First-principles data

Calculations on SrCo₂Ga₉ [P6/mmm] with r²SCAN yield a conventional cell volume of 205.0 Å³ and a number of formula units Z of 1.
With r²SCAN, we obtain for UW3N8 [Pm-3m] a conventional cell volume of 124.1 Å³ and a number of formula units Z of 1.
Calculations on Sn₃S₂Br₂ [C2/m] with r2SCAN+rVV10 yield a conventional cell volume (Z = 2) of 396.1 Å³ and a volume per atom of 28.29 Å³.
Calculations on CuIn₅ [I4/mcm] with r²SCAN yield a conventional cell volume (Z = 4) of 559.7 Å³ and a volume per atom of 23.32 Å³.
Calculations on Ba₂MgPuO₆ [Fm-3m] with r2SCAN+U yield a conventional cell volume (Z = 4) of 581.6 Å³.
With r2SCANh, we obtain for PtCd15Ge8Si8P32 [P-4] a conventional cell volume (64 atoms) of 1377 Å³ and a volume per atom of 21.52 Å³.
With GGA-PBEsol, we obtain for chalcopyrite AgInTe₂ a conventional cell volume of 528.0 Å³ and a number of atoms in the cell of 16.
Calculations on PtAlTeO₆ [P4₂nm] with r²SCAN yield a conventional cell volume (18 atoms) of 196.0 Å³.
With GGA-PBEsol, we obtain for YIn₂AlN₄ [I4/mmm] a conventional cell volume (16 atoms) of 194.0 Å³.
With CHGNet 0.3.0+D3(BJ) (machine-learned potential), we obtain for C4Cl3CoO4Si [R3] a conventional cell volume (hexagonal axes, Z = 3) of 734.0 Å³.
Calculations on MgMn2O4 [Pbcm] with r2SCAN+U yield a conventional cell volume (28 atoms) of 274.4 Å³.
Calculations on Cu₃Tl₂Al₈Pb₂ [I4/mmm] with r²SCAN yield a conventional cell volume (Z = 2) of 618.0 Å³.
Calculations on CaPdZnGa2 [I-4m2] with PET-OMat-S (machine-learned potential) yield a conventional cell volume (10 atoms) of 195.5 Å³.
With r²SCAN, we obtain for YLaInSn [F-43m] a conventional cell volume (Z = 4) of 462.2 Å³ and a volume per atom of 28.89 Å³.
Calculations on ZrW [Fd-3m] with r²SCAN yield a conventional cell volume of 294.7 Å³ and a number of formula units Z of 8.
With r²SCAN, we obtain for Ti₆RuRh [I4/mmm] a conventional cell volume (Z = 2) of 252.0 Å³.
Calculations on monoclinic WO₃ [P2₁/c] with r²SCAN yield a conventional cell volume (Z = 8) of 431.4 Å³.
With GGA-PBEsol, we obtain for YAlO₃ [R32] a conventional cell volume (hexagonal axes, Z = 12) of 678.8 Å³.
With GGA-PBEsol, we obtain for Cu3Si [I4/mmm] a conventional cell volume of 92.06 Å³ and a number of atoms in the cell of 8.
With DFT-LDA, we obtain for LiPtGa₂ [Fm-3m] a conventional cell volume (Z = 4) of 218.7 Å³.
With r²SCAN, we obtain for Fe₅Co₆Ga [Cmmm] a conventional cell volume of 275.5 Å³, a number of atoms in the cell of 24 and a volume per atom of 11.48 Å³.
Calculations on Cu₁₇AlP₉ [I-4m2] with r²SCAN yield a conventional cell volume of 743.0 Å³ and a number of formula units Z of 2.
Calculations on Ru₂Al₃ [I4/mmm] with DFT-LDA yield a conventional cell volume (10 atoms) of 131.9 Å³.
Calculations on Sn₃S₅Se [P3m1] with PET-MAD-S 1.6+D3(BJ) (machine-learned potential) yield a conventional cell volume of 210.4 Å³, a number of atoms in the cell of 9 and a volume per atom of 23.38 Å³.
Calculations on Mg₂HgSTe₂ [Imm2] with r²SCAN yield a conventional cell volume of 366.6 Å³, a number of formula units Z of 2 and a volume per atom of 30.55 Å³.
With r²SCAN, we obtain for La3IrSn [Pnma] a conventional cell volume (Z = 4) of 620.2 Å³ and a volume per atom of 31.01 Å³.
Calculations on PbHgS2 [P4/mmm] with BEEF-vdW yield a conventional cell volume (4 atoms) of 100.6 Å³.
Calculations on Li₂Ba₆Zn [Fmmm] with DFT-LDA yield a conventional cell volume (Z = 4) of 1454 Å³.
With GGA-PBE, we obtain for normal spinel Mg₂SnO₄ a conventional cell volume (56 atoms) of 666.6 Å³.
Calculations on Hf2TiSe3S3 [P1] with r2SCAN+D3(BJ) yield a conventional cell volume (Z = 1) of 205.2 Å³ and a volume per atom of 22.80 Å³.
With SevenNet-l3i5 (machine-learned potential), we obtain for La2SbO2 [I4/mmm] a conventional cell volume of 231.6 Å³, a number of formula units Z of 2 and a volume per atom of 23.16 Å³.
With GGA-PBE, we obtain for beta-NiAl a conventional cell volume (Z = 1) of 24.22 Å³ and a volume per atom of 12.11 Å³.